Computed values

According to DFT (r2SCAN), monoclinic PtCo2Ru2Al5 [C2/m] has an average distance d_avg from Ru to the 12 nearest atoms of 2.638 Å.